[r2SCAN with spin–orbit coupling] KNaS2O7 (P-1), holes (remark: The holes are so heavy that they may hop rather than move in bands, which the calculation assumes): highest power factor over relaxation time (300 K) = 5.3 ×10¹⁰ W/(m K² s), highest power factor over relaxation time (600 K) = 5.2 ×10¹⁰ W/(m K² s), highest power factor over relaxation time (900 K) = 4.4 ×10¹⁰ W/(m K² s)
[r2SCAN] tetragonal Ni6AlSi (P4/mmm, tetragonal): bulk modulus = 220 GPa